Within a learned potential, quasi-harmonic to first order, on a structure that the potential relaxed and DFT didn't, zinc-blende ZnSe (F-43m) is found to have a mean linear thermal expansion at 300 K by a learned potential of 6.8 10⁻⁶/K, a mean linear thermal expansion from 300 to 1000 K by a learned potential of 7.3 10⁻⁶/K, a mean Grüneisen parameter at 300 K by a learned potential of 0.80, a thermal pressure coefficient at 300 K by a learned potential of 1.39 MPa/K, a thermal expansion along a at 300 K by a learned potential of 6.8 10⁻⁶/K and a thermal expansion along b at 300 K by a learned potential of 6.8 10⁻⁶/K. When ZnSe (F-43m) is measured, the linear thermal expansion coefficient is 7.8 10⁻⁶/K (sphalerite), the Grüneisen parameter is 0.75 (high-temperature value, thermal expansion) and the linear thermal expansion coefficient is 7.1 10⁻⁶/K (300 K).
Within a learned potential, quasi-harmonic to first order, on a structure that the potential relaxed and DFT didn't, Al$_{2}$Si$_{2}$O$_{7}$ (C2/c) is found to have a mean linear thermal expansion at 300 K by a learned potential of 2.0 10⁻⁶/K, a mean linear thermal expansion from 300 to 1000 K by a learned potential of 3.5 10⁻⁶/K, a mean Grüneisen parameter at 300 K by a learned potential of 0.35 and a thermal pressure coefficient at 300 K by a learned potential of 0.82 MPa/K.